Ba4Re2O9(BO3) [Cm] | DFT-r2SCAN | electric field gradient (EFG) Vzz at boron nuclei 2.97 ×10²¹ V/m² | ηQ(B) 0.14 | B NQCC (absolute value) 2.91 MHz | highest zero-field quadrupole resonance frequency of the B nuclei 1.46 MHz